Calculated properties

Crystal	Space group	Theory	Result
LaYMg4	No. 216	r2SCAN	unscreened Drude plasma frequency ħω_p 3.24 eV; lowest plasmon energy 4.68 eV; spectral width of the transmission window above the plasmon 0.00 eV; negative of the ratio of the real to the imaginary part of the permittivity at 633 nm 0.37; solar absorptance at zero transmittance 34 %; luminous transmittance T_lum for a 10 nm thin film 29 %
Hf2ZnC	No. 166	r2SCAN	unscreened Drude plasma frequency ħω_p 4.14 eV; minimum unscreened ħω_p over polarizations 3.26 eV; lowest plasmon energy 16.42 eV; negative of the ratio of the real to the imaginary part of the permittivity at 633 nm 0.13; solar absorptance at zero transmittance 48 %; luminous transmittance T_lum for a 10 nm thin film 38 %
Ni5SnS	No. 123	r2SCAN	unscreened Drude plasma frequency ħω_p 4.01 eV; minimum unscreened ħω_p over polarizations 3.81 eV; lowest plasmon energy 19.36 eV; negative of the ratio of the real to the imaginary part of the permittivity at 633 nm 0.29; solar absorptance at zero transmittance 41 %; luminous transmittance T_lum for a 10 nm thin film 28 %
ScZrRu2	No. 225	r2SCAN	unscreened Drude plasma frequency ħω_p 5.91 eV; lowest plasmon energy 11.71 eV; solar absorptance at zero transmittance 45 %; luminous transmittance T_lum for a 10 nm thin film 25 %; average imaginary part of the interband relative permittivity (800–2500 nm) 18
SrCaMgAl	No. 216	r2SCAN	unscreened Drude plasma frequency ħω_p 4.26 eV; lowest plasmon energy 10.59 eV; negative of the ratio of the real to the imaginary part of the permittivity at 633 nm 0.18; solar absorptance at zero transmittance 38 %; luminous transmittance T_lum for a 10 nm thin film 25 %; average imaginary part of the interband relative permittivity (800–2500 nm) 24
Nb2Rh3Pt3	No. 47	r2SCAN	unscreened Drude plasma frequency ħω_p 3.77 eV; minimum unscreened ħω_p over polarizations 3.55 eV; solar absorptance at zero transmittance 38 %; luminous transmittance T_lum for a 10 nm thin film 9 %; hyperbolic bandwidth 0.00 eV; average imaginary part of the interband relative permittivity (800–2500 nm) 41
ScRhGe	No. 62	r2SCAN	unscreened Drude plasma frequency ħω_p 2.64 eV; minimum unscreened ħω_p over polarizations 2.17 eV; lowest plasmon energy 17.46 eV; solar absorptance at zero transmittance 49 %; luminous transmittance T_lum for a 10 nm thin film 24 %; hyperbolic bandwidth 0.00 eV
Sc3RhGa2	P4/mmm	r2SCAN	unscreened Drude plasma frequency ħω_p 3.95 eV; minimum unscreened ħω_p over polarizations 3.59 eV; lowest plasmon energy 14.09 eV; negative of the ratio of the real to the imaginary part of the permittivity at 633 nm 0.07; solar absorptance at zero transmittance 44 %; luminous transmittance T_lum for a 10 nm thin film 23 %